r²SCAN+rVV10 predicts that 119Sn Mössbauer spectroscopy of RbKSn2As2 (space group P3m1, #156) has a mean isomer shift δ with respect to CaSnO3 or SnO2 of 2.37 mm/s.